Computed values

HSE06 run on HgS (No. 136) finished: unit cell volume = 218.8 Å³, number of atoms in the cell = 8
PBE run on Ga4Sb3P (No. 215) finished: unit-cell volume (8 atoms) = 220.1 Å³
r2SCAN+rVV10 run on Hf8Tl2C7 (R-3m) finished: unit cell volume (hexagonal axes) = 735.9 Å³, number of formula units Z = 3, volume per atom = 14.43 Å³
r²SCAN run on Ba8ZnIn2 (No. 12) finished: unit-cell volume = 1014 Å³, number of formula units Z = 2, volume per atom = 46.08 Å³
r2SCAN+rVV10 run on Ag3Bi3ZrSe8 (No. 166) finished: unit-cell volume (hexagonal axes, 45 atoms) = 1148 Å³
r²SCAN run on Ba8SrB6N12 (Pm-3m) finished: cell volume = 506.8 Å³, number of atoms in the cell = 27
PBEsol run on NaLiHfF6 (No. 149) finished: volume of the conventional unit cell = 112.0 Å³, number of atoms in the cell = 9
r²SCAN run on V4AuGaN2 (No. 187) finished: volume of the unit cell (Z = 1) = 96.40 Å³
r²SCAN run on Mg2SeS (No. 115) finished: conventional cell volume = 97.72 Å³, number of formula units Z = 1
r²SCAN run on MnPtSi (No. 216) finished: volume of the unit cell = 197.6 Å³, number of formula units Z = 4
PBEsol run on La4Co2SiGe3 (Cm) finished: unit cell volume (20 atoms) = 442.1 Å³
PBEsol run on Ti3Ni2Ga (No. 123) finished: unit cell volume = 82.99 Å³, number of atoms in the cell = 6, volume per atom = 13.83 Å³
MS2 run on Pb2AlNbO6 (No. 225) finished: cell volume (40 atoms) = 480.5 Å³, volume per atom = 12.01 Å³
r2SCAN+rVV10 run on Rb2CaCd2S4 (No. 12) finished: volume of the conventional unit cell = 483.5 Å³, number of formula units Z = 2
r2SCAN+rVV10 run on Mg2SiS4 (I-42m) finished: conventional cell volume = 322.4 Å³, number of formula units Z = 2, volume per atom = 23.03 Å³
r²SCAN run on CaAl2P2 (No. 194) finished: cell volume (Z = 2) = 213.4 Å³
PBEsol run on CuSnNS (R-3m) finished: unit cell volume (hexagonal axes) = 354.8 Å³, number of formula units Z = 6, volume per atom = 14.78 Å³
r²SCAN run on NaY(CO3)2 (No. 111) finished: conventional cell volume (20 atoms) = 326.2 Å³, volume per atom = 16.31 Å³
r²SCAN run on LuAuS2 (P21/c) finished: volume of the unit cell = 360.6 Å³, number of atoms in the cell = 16
PBEsol run on Ba3ZrPb2O9 (No. 123) finished: cell volume = 229.5 Å³, number of formula units Z = 1
r²SCAN run on MgFeInS4 (Imma) finished: cell volume V = 579.6 Å³, number of formula units Z = 4
PBEsol run on dolomite CaMgC2O6 (No. 148) finished: unit-cell volume (hexagonal axes, Z = 3) = 318.7 Å³
PBE run on Nb2CN (No. 12) finished: conventional cell volume (24 atoms) = 266.4 Å³
vdW-DF2 run on LaInSc2Te2 (No. 99) finished: unit cell volume (6 atoms) = 184.0 Å³